Computed values

Pt(001) on Ga2O3(11−20) (corundum structure) | r²SCAN+rVV10 | equilibrium interfacial distance d_0 1.71 angstrom
Rh(111) on Mo2C(111) (ζ-Fe2N structure) | r²SCAN+rVV10 | equilibrium interfacial distance d_0 1.56 angstrom
Pd (111) on Al-terminated V₂AlC (0001) (211 MAX structure) | r²SCAN+rVV10 | equilibrium interfacial distance d_0 2.01 angstrom
Ru (0001) on TiC (110) (rock salt structure) | r²SCAN+rVV10 | equilibrium interfacial distance d_0 1.41 angstrom
In (101) on LaScO₃ (001) (orthorhombic perovskite structure) | r²SCAN+rVV10 | equilibrium interfacial distance d_0 2.46 angstrom
Au (111) on TiSi-terminated Ti₅Si₃ (0001) (Mn5Si3 structure) | r²SCAN+rVV10 | equilibrium interfacial distance d_0 2.13 angstrom
Nb (110) on MgO (110) (rock salt structure) | r²SCAN+rVV10 | equilibrium interfacial distance d_0 2.19 angstrom
Au(001) on AlF3(10−10) (rhombohedral trifluoride structure) | r²SCAN+rVV10 | equilibrium interfacial distance d_0 2.55 angstrom
CuAu (101) on NaCl (001) (rock salt structure) | r²SCAN+rVV10 | equilibrium interfacial distance d_0 2.87 angstrom
Al(001) on Mo2C(110) (ζ-Fe2N structure) | r²SCAN+rVV10 | equilibrium interfacial distance d_0 1.47 angstrom
RuAl (110) on Al-terminated V₂AlC (0001) (211 MAX structure) | r²SCAN+rVV10 | equilibrium interfacial distance d_0 2.18 angstrom